Calculated properties

In2SiTe5 (P2221) was studied in r²SCAN+rVV10, where its total magnetic moment equals 0.00 μB per formula unit.
Within HSE06, InAlS2 (I-42d) is found to have a magnetic moment of 0.00 μB per formula unit.